Calculated properties

We ran r²SCAN on K3MnCl5 [I4/mcm, #140] and found that its net magnetic moment μ is 0.56 Bohr magnetons per atom.

When Mn5Rh6Sb [Immm, #71] is calculated with r²SCAN, the net magnetic moment μ is 1.87 Bohr magnetons per atom.

When La3Mg2N4 [R-3m, #166] is calculated with PBEsol, the net magnetic moment μ is 0.00 Bohr magnetons per atom.

When ScNi2Al [Fm-3m] is calculated with r²SCAN, the net magnetic moment μ is 0.00 Bohr magnetons per atom.

We ran r2SCAN+rVV10 on Zn4MnSe5 [I-4, #82] and found that its net magnetic moment μ is 0.00 Bohr magnetons per atom.

When LiAlTe2 [I-42d, #122] is calculated with B3LYP, the net magnetic moment μ is 0.00 Bohr magnetons per atom.

We ran r²SCAN on Y3Si2 [Immm, #71] and found that its net magnetic moment μ is 0.15 Bohr magnetons per atom.

When Sc3VO6 [Ibca, #73] is calculated with r2SCAN+U (remark: the magnetic order is undecided), the net magnetic moment μ is 0.00 Bohr magnetons per atom.

When La4Au3In [Pmm2] is calculated with r²SCAN, the net magnetic moment μ is 0.04 Bohr magnetons per atom.

When Na2TcPb [P4/mmm, #123] is calculated with r²SCAN (remark: the magnetic order is undecided), the net magnetic moment μ is 0.01 Bohr magnetons per atom.

When CuGeF6 [P-1] (-1.5% biaxial strain in the (001) plane, other dimensions held) is calculated with r²SCAN, the net magnetic moment μ is 0.12 Bohr magnetons per atom.

We ran r2SCAN+rVV10 on Ag4Br2Cl5 [P-1, #2] and found that its net magnetic moment μ is 0.00 Bohr magnetons per atom.